Simulation summary

HSE06+SOC predicts that conduction-band electrons in CsTh₂P₃O₁₂ (No. 15) (remark: The electrons are so heavy that they may hop rather than move in bands, which the calculation assumes) has a maximum power factor per unit relaxation time (PF/τ) at room temperature of 2.3 ×10¹⁰ W/(m K² s), a maximum power factor per unit relaxation time (PF/τ) at 600 K of 2.1 ×10¹⁰ W/(m K² s) and a maximum power factor per unit relaxation time (PF/τ) at 900 K of 1.9 ×10¹⁰ W/(m K² s).